DFT results

Within optB86b-vdW, HfMo3S6Te2 (space group P3m1) is found to have a density of states within about 0.4 eV of the Fermi level of 0.188 states/eV per atom.
Ti substituting for Hf in HfPtNiZn (space group F-43m) (12.5% Ti) was studied in PBEsol, where its density of states within about 0.4 eV of the Fermi level equals 0.616 states/eV per atom.
Within HSE06, SnGePb4 (space group P-3m1) (P = 2 GPa) is found to have a density of states within about 0.4 eV of the Fermi level of 0.188 states/eV per atom.
Within PBEsol, the Ca_Ba defect in Ba2N2At (space group P-1) (1 in every 12 substituted) is found to have a density of states within about 0.4 eV of the Fermi level of 0.402 states/eV per atom.